DFT results

At the r2SCAN meta-GGA level, monoclinic sodium thallium yttrium oxide (Na3TlY2O6) [C2/m, #12] shows a hole effective mass at 6 degrees from the direction perpendicular to the bc plane of 2.9 m₀, a m*h,b of 4.3 m₀ and an effective mass of holes at 6° to the c-axis of 8.3 m₀.
According to r2SCAN meta-GGA, La5Sn3 [P63/mcm] has an average vibrational frequency of the lanthanum atoms of 79 cm^-1 and an average vibrational frequency of the tin atoms of 95 cm^-1.
At the r2SCAN meta-GGA level, tetragonal intermetallic Mn3Co4Al [P4/mmm, #123] shows a maximum local magnetic moment of 2.98 μB, a magnetisation μ0M of 1.54 T, a modulus of the electron spin polarization P(EF) of 93 % and a FM stabilisation energy against the most favourable competing order of 53 meV per magnetic atom.
According to HSE06 with spin–orbit coupling, holes in BaMgPF [P4/nmm] has a thermoelectric power at 600 K and a carrier density of 1e+18 cm⁻³ of 723 uV/K, a thermoelectric power at 600 K and a carrier density of 1e+19 cm⁻³ of 525 uV/K, a thermoelectric power at 600 K and a carrier density of 1e+20 cm⁻³ of 328 uV/K and a thermoelectric power at 600 K and a carrier density of 1e+21 cm⁻³ of 146 uV/K.